We ran GGA-PBE on BaAl2Si2 in I4/mmm and found that its cell volume is 225.8 Å³, its number of atoms in the cell is 10 and its volume per atom is 22.58 Å³.
We ran r²SCAN on Co3CuSi8 in Pm-3m and found that its cell volume V (12 atoms) is 153.4 Å³.
We ran r²SCAN on MnRu in Pnma and found that its cell volume (8 atoms) is 107.7 Å³ and its volume per atom is 13.46 Å³.
We ran vdW-DF3-opt2 on Pd7Cu in I4/mmm and found that its cell volume V (Z = 2) is 232.9 Å³.
When NiInNbSe3 in P2_1/m is calculated with r²SCAN, the conventional cell volume is 273.4 Å³ and the number of atoms in the cell is 12.
When Cr3O4 in I4_1/amd is calculated with r²SCAN+U, the unit cell volume is 291.2 Å³ and the number of formula units Z is 4.
We ran GGA-PBEsol on ScHfZnGa in P4mm and found that its unit cell volume (4 atoms) is 70.53 Å³ and its volume per atom is 17.63 Å³.
When Sr2GaTiS5 in Cmc2_1 is calculated with r²SCAN, the unit cell volume (36 atoms) is 805.7 Å³.
When Ta3Al5 in Pmmm is calculated with r²SCAN, the cell volume is 128.8 Å³ and the number of formula units Z is 1.
When ScMgRh4Tl2 in P4/mmm is calculated with r²SCAN, the conventional cell volume is 131.6 Å³ and the number of formula units Z is 1.
We ran MS2 on MoW5Si2 in P-4m2 and found that its cell volume V is 116.1 Å³ and its number of formula units Z is 1.
When anti-Ruddlesden-Popper Sr4P2O in I4/mmm is calculated with r²SCAN+rVV10, the cell volume V is 364.8 Å³ and the number of formula units Z is 2.
When KYMgCl6 in P-31c is calculated with r²SCAN+rVV10, the unit-cell volume is 511.4 Å³ and the number of formula units Z is 2.
When ScTaN2 in P6_3/mmc is calculated with r²SCAN, the cell volume is 85.76 Å³ and the number of formula units Z is 2.
When AlAsO4 in C222_1 is calculated with SevenNet-l3i5 (machine-learned potential), the unit cell volume (Z = 4) is 391.4 Å³.
When CuGaSn2O6 in R3 is calculated with r²SCAN+rVV10, the unit cell volume (hexagonal axes, 30 atoms) is 335.7 Å³.
When Ba7Pd5 in C2/m is calculated with r²SCAN, the conventional cell volume is 884.2 Å³ and the number of formula units Z is 2.
We ran PET-OMat-S (machine-learned potential) on PdAuSn4 in P4/mmm and found that its conventional cell volume (Z = 1) is 149.4 Å³.
When Ga3SbN4 in P-43m is calculated with GGA-PBEsol, the volume of the conventional unit cell is 104.3 Å³, the number of atoms in the cell is 8 and the volume per atom is 13.04 Å³.
We ran r²SCAN on BaSr2Ti2O7 in I4/mmm and found that its unit-cell volume is 319.4 Å³, its number of atoms in the cell is 24 and its volume per atom is 13.31 Å³.
We ran r²SCAN on Pd2AuAl in P4/mmm and found that its unit-cell volume is 60.47 Å³ and its number of atoms in the cell is 4.
We ran HSE06+D3 on KAuSe in Cmcm and found that its cell volume V (Z = 4) is 328.0 Å³ and its volume per atom is 27.33 Å³.
We ran GGA-PBEsol on Tl2Se5 in C2/m and found that its volume of the conventional unit cell is 372.4 Å³ and its number of formula units Z is 2.
We ran GAM on D1a Ni4W and found that its cell volume V is 116.5 Å³ and its number of formula units Z is 2.